[r²SCAN] La3Mg2Ga9 (Immm): unscreened Drude plasma energy = 3.18 eV, minimum unscreened plasma energy over polarizations = 2.65 eV, energy of the lowest-lying plasmon = 13.31 eV, negative of the ratio of the real to the imaginary part of the permittivity at 633 nm = 0.03, solar absorptance at zero transmittance = 37 %, T_vis of a 10 nm film = 16 %
[r²SCAN] Sc3InCN (P-3m1): unscreened Drude plasma energy = 3.43 eV, minimum unscreened plasma energy over polarizations = 0.50 eV, energy of the lowest-lying plasmon = 12.76 eV, negative of the ratio of the real to the imaginary part of the permittivity at 633 nm = 0.08, solar absorptance at zero transmittance = 48 %, T_vis of a 10 nm film = 39 %
[r²SCAN] Ca8Rh3Ag2 (Cmmm): unscreened Drude plasma energy = 2.15 eV, minimum unscreened plasma energy over polarizations = 2.03 eV, energy of the lowest-lying plasmon = 8.89 eV, negative of the ratio of the real to the imaginary part of the permittivity at 633 nm = 0.71, solar absorptance at zero transmittance = 38 %, T_vis of a 10 nm film = 41 %
[r²SCAN] Mg2Ni2In3 (C2/m): unscreened Drude plasma energy = 5.16 eV, minimum unscreened plasma energy over polarizations = 4.06 eV, energy of the lowest-lying plasmon = 12.58 eV, negative of the ratio of the real to the imaginary part of the permittivity at 633 nm = 0.22, solar absorptance at zero transmittance = 37 %, T_vis of a 10 nm film = 22 %
[r²SCAN] NbPd5Cu2 (I4/mmm): unscreened Drude plasma energy = 3.53 eV, minimum unscreened plasma energy over polarizations = 3.26 eV, energy of the lowest-lying plasmon = 8.74 eV, negative of the ratio of the real to the imaginary part of the permittivity at 633 nm = 0.14, solar absorptance at zero transmittance = 36 %, T_vis of a 10 nm film = 14 %
[r²SCAN] Hf2Zn3Al (Fmmm): unscreened Drude plasma energy = 3.83 eV, minimum unscreened plasma energy over polarizations = 3.51 eV, energy of the lowest-lying plasmon = 15.86 eV, solar absorptance at zero transmittance = 48 %, T_vis of a 10 nm film = 30 %, energy width ΔE of the hyperbolic window = 0.00 eV
[r²SCAN+rVV10] NiAuBi4 (C2/c): unscreened Drude plasma energy = 3.97 eV, minimum unscreened plasma energy over polarizations = 3.54 eV, energy of the lowest-lying plasmon = 14.15 eV, negative of the ratio of the real to the imaginary part of the permittivity at 633 nm = 0.20, solar absorptance at zero transmittance = 33 %, T_vis of a 10 nm film = 15 %
[r²SCAN] Mg5Au6In (Immm): unscreened Drude plasma energy = 7.36 eV, minimum unscreened plasma energy over polarizations = 6.88 eV, energy of the lowest-lying plasmon = 14.04 eV, negative of the ratio of the real to the imaginary part of the permittivity at 633 nm = 1.9, solar absorptance at zero transmittance = 16 %, T_vis of a 10 nm film = 21 %
[r²SCAN] Zr2MoIr (P4/mmm): unscreened Drude plasma energy = 5.52 eV, minimum unscreened plasma energy over polarizations = 5.14 eV, energy of the lowest-lying plasmon = 11.69 eV, solar absorptance at zero transmittance = 38 %, T_vis of a 10 nm film = 17 %, energy width ΔE of the hyperbolic window = 0.00 eV
[r²SCAN] Mg3Pd2Ga4 (C2/m): unscreened Drude plasma energy = 6.10 eV, minimum unscreened plasma energy over polarizations = 5.38 eV, energy of the lowest-lying plasmon = 14.05 eV, negative of the ratio of the real to the imaginary part of the permittivity at 633 nm = 0.39, solar absorptance at zero transmittance = 32 %, T_vis of a 10 nm film = 21 %
[r²SCAN] Sr2IrIn6 (P-3m1): unscreened Drude plasma energy = 3.52 eV, energy of the lowest-lying plasmon = 11.52 eV, negative of the ratio of the real to the imaginary part of the permittivity at 633 nm = 0.62, solar absorptance at zero transmittance = 34 %, T_vis of a 10 nm film = 28 %, energy width ΔE of the hyperbolic window = 0.00 eV
[r²SCAN] Ba2In3GaAl4 (P-4m2): unscreened Drude plasma energy = 3.61 eV, minimum unscreened plasma energy over polarizations = 2.03 eV, energy of the lowest-lying plasmon = 11.32 eV, solar absorptance at zero transmittance = 39 %, T_vis of a 10 nm film = 15 %, energy width ΔE of the hyperbolic window = 0.00 eV
[r²SCAN] Pt2SnSb (P-6m2): unscreened Drude plasma energy = 6.29 eV, minimum unscreened plasma energy over polarizations = 5.12 eV, energy of the lowest-lying plasmon = 15.80 eV, negative of the ratio of the real to the imaginary part of the permittivity at 633 nm = 0.39, solar absorptance at zero transmittance = 34 %, T_vis of a 10 nm film = 23 %
[r²SCAN] BaSr5Ag6 (Cmmm): unscreened Drude plasma energy = 4.56 eV, energy of the lowest-lying plasmon = 7.07 eV, solar absorptance at zero transmittance = 41 %, T_vis of a 10 nm film = 41 %, energy width ΔE of the hyperbolic window = 0.00 eV, mean interband ε″ (800–2500 nm) = 5.5
[r²SCAN] Mg3InAl (Pnma): unscreened Drude plasma energy = 6.59 eV, minimum unscreened plasma energy over polarizations = 5.74 eV, energy of the lowest-lying plasmon = 12.10 eV, negative of the ratio of the real to the imaginary part of the permittivity at 633 nm = 1.7, solar absorptance at zero transmittance = 16 %, T_vis of a 10 nm film = 15 %
[r²SCAN] SrRhPdSb2 (P4/nmm): unscreened Drude plasma energy = 4.58 eV, minimum unscreened plasma energy over polarizations = 3.42 eV, energy of the lowest-lying plasmon = 14.15 eV, negative of the ratio of the real to the imaginary part of the permittivity at 633 nm = 0.90, solar absorptance at zero transmittance = 41 %, T_vis of a 10 nm film = 55 %
[r²SCAN] Sn2TaNbS4 (P-6m2): unscreened Drude plasma energy = 4.21 eV, minimum unscreened plasma energy over polarizations = 1.23 eV, energy of the lowest-lying plasmon = 20.29 eV, solar absorptance at zero transmittance = 49 %, T_vis of a 10 nm film = 46 %, energy width ΔE of the hyperbolic window = 0.56 eV
[r²SCAN] MgZr (P4/nmm): unscreened Drude plasma energy = 4.28 eV, minimum unscreened plasma energy over polarizations = 3.47 eV, energy of the lowest-lying plasmon = 13.30 eV, negative of the ratio of the real to the imaginary part of the permittivity at 633 nm = 0.19, solar absorptance at zero transmittance = 36 %, T_vis of a 10 nm film = 17 %
[r²SCAN] Y3Ni4In2 (C2/m): unscreened Drude plasma energy = 3.45 eV, minimum unscreened plasma energy over polarizations = 2.56 eV, energy of the lowest-lying plasmon = 12.89 eV, negative of the ratio of the real to the imaginary part of the permittivity at 633 nm = 0.17, solar absorptance at zero transmittance = 40 %, T_vis of a 10 nm film = 28 %
[r²SCAN] Ca2Pd2Pt (C2/c): unscreened Drude plasma energy = 3.08 eV, minimum unscreened plasma energy over polarizations = 2.66 eV, energy of the lowest-lying plasmon = 8.05 eV, negative of the ratio of the real to the imaginary part of the permittivity at 633 nm = 0.04, solar absorptance at zero transmittance = 47 %, T_vis of a 10 nm film = 31 %
[r²SCAN] Ca2Ni3Ge (R-3m): unscreened Drude plasma energy = 4.28 eV, minimum unscreened plasma energy over polarizations = 3.48 eV, energy of the lowest-lying plasmon = 12.27 eV, negative of the ratio of the real to the imaginary part of the permittivity at 633 nm = 0.78, solar absorptance at zero transmittance = 36 %, T_vis of a 10 nm film = 41 %
[r²SCAN] Sc2FeRh5B2 (P4/mbm): unscreened Drude plasma energy = 2.62 eV, minimum unscreened plasma energy over polarizations = 1.89 eV, energy of the lowest-lying plasmon = 21.09 eV, solar absorptance at zero transmittance = 45 %, T_vis of a 10 nm film = 19 %, energy width ΔE of the hyperbolic window = 0.00 eV
[r²SCAN] Mg2Zr2Pt3 (R3m): unscreened Drude plasma energy = 1.51 eV, minimum unscreened plasma energy over polarizations = 1.46 eV, energy of the lowest-lying plasmon = 13.44 eV, negative of the ratio of the real to the imaginary part of the permittivity at 633 nm = 0.07, solar absorptance at zero transmittance = 42 %, T_vis of a 10 nm film = 28 %
[r²SCAN] HfCu4Ag (F-43m): unscreened Drude plasma energy = 4.41 eV, energy of the lowest-lying plasmon = 10.19 eV, negative of the ratio of the real to the imaginary part of the permittivity at 633 nm = 0.50, solar absorptance at zero transmittance = 39 %, T_vis of a 10 nm film = 24 %, mean interband ε″ (800–2500 nm) = 38
[r²SCAN] TiFeCoZn (Pmmm): unscreened Drude plasma energy = 2.28 eV, minimum unscreened plasma energy over polarizations = 1.94 eV, energy of the lowest-lying plasmon = 15.80 eV, solar absorptance at zero transmittance = 41 %, T_vis of a 10 nm film = 15 %, energy width ΔE of the hyperbolic window = 0.00 eV
[r²SCAN] YTa2B6 (P6/mmm): unscreened Drude plasma energy = 6.30 eV, minimum unscreened plasma energy over polarizations = 6.12 eV, energy of the lowest-lying plasmon = 21.46 eV, negative of the ratio of the real to the imaginary part of the permittivity at 633 nm = 0.03, solar absorptance at zero transmittance = 40 %, T_vis of a 10 nm film = 29 %
[r²SCAN] ZrTiSi2 (Pmn21): unscreened Drude plasma energy = 2.58 eV, energy of the lowest-lying plasmon = 18.45 eV, solar absorptance at zero transmittance = 46 %, T_vis of a 10 nm film = 26 %, energy width ΔE of the hyperbolic window = 0.00 eV, mean interband ε″ (800–2500 nm) = 40
[r²SCAN] Ti2IrPt5 (Pbam): unscreened Drude plasma energy = 3.24 eV, minimum unscreened plasma energy over polarizations = 3.07 eV, solar absorptance at zero transmittance = 39 %, T_vis of a 10 nm film = 9 %, energy width ΔE of the hyperbolic window = 0.00 eV, mean interband ε″ (800–2500 nm) = 36
[r²SCAN+rVV10] La4AsS3 (I4/mmm): unscreened Drude plasma energy = 4.95 eV, minimum unscreened plasma energy over polarizations = 4.81 eV, energy of the lowest-lying plasmon = 1.88 eV, optical transparency window width ΔE above the plasmon = 0.00 eV, solar absorptance at zero transmittance = 48 %, T_vis of a 10 nm film = 76 %
[r²SCAN] Rb3Cu8Se6 (C2/m): unscreened Drude plasma energy = 1.52 eV, minimum unscreened plasma energy over polarizations = 0.43 eV, energy of the lowest-lying plasmon = 12.73 eV, solar absorptance at zero transmittance = 76 %, T_vis of a 10 nm film = 63 %, energy width ΔE of the hyperbolic window = 0.39 eV
[r²SCAN] Ca2Au2Al6Si3 (I4mm): unscreened Drude plasma energy = 3.86 eV, minimum unscreened plasma energy over polarizations = 1.52 eV, energy of the lowest-lying plasmon = 14.70 eV, solar absorptance at zero transmittance = 41 %, T_vis of a 10 nm film = 19 %, energy width ΔE of the hyperbolic window = 0.00 eV
[r²SCAN] CeSi5 (Immm): unscreened Drude plasma energy = 5.18 eV, minimum unscreened plasma energy over polarizations = 3.89 eV, energy of the lowest-lying plasmon = 16.46 eV, negative of the ratio of the real to the imaginary part of the permittivity at 633 nm = 0.13, solar absorptance at zero transmittance = 35 %, T_vis of a 10 nm film = 16 %